Simulation summary

According to r2SCAN+rVV10, Al2 As1 Cu1 Se2 [I4̄m2, no. 119] has a net moment per formula unit of 0.00 μB. At the r2SCAN+U+rVV10 level, Cl6 Cr1 Cs2 Mn1 [I4/mmm, no. 139] shows a net moment per formula unit of 0.00 μB. According to DFT (PBEsol), ScMn3Rh3P4 [P-6m2] (remark: other calculations of this phase find no net moment) has a net moment per formula unit of 2.13 μB. At the r2SCAN+rVV10 level, Ag4 Mg2 Pb1 S8 Sn1 [P4̄, no. 81] shows a net moment per formula unit of 0.00 μB. According to DFT (r2SCAN), Sc3CuO [Cmcm] has a net moment per formula unit of 0.00 μB. At the TM level, Co2 Cu2 Hf1 Zn2 Zr1 [P4̄m2, no. 115] (remark: another spin order may be lower) shows a net moment per formula unit of 2.42 μB. According to DFT (r2SCAN), Ca1 Cu4 In1 [F4̄3m, no. 216] has a net moment per formula unit of 0.00 μB. According to hybrid DFT (HSE06), Hf3 Mn1 Sc3 Se1 Te1 [P6̄, no. 174] (remark: another spin order may be lower) has a net moment per formula unit of 2.51 μB. At the PBE+U level, Ba1 Cr1 O5 Sr2 [I4/mcm, no. 140] (remark: other calculations of this phase find no net moment) shows a net moment per formula unit of 2.00 μB. According to r2SCAN+D4, NaFeO2 [Pna21] (remark: in its own antiferromagnetic order) has a net moment per formula unit of 0.00 μB. According to DFT (r2SCAN), NbF [P21/c] has a net moment per formula unit of 0.00 μB. At the DFT (LDA) level, Ag1 Co1 Rh1 [Pmm2, no. 25] (remark: another spin order may be lower) shows a net moment per formula unit of 2.20 μB.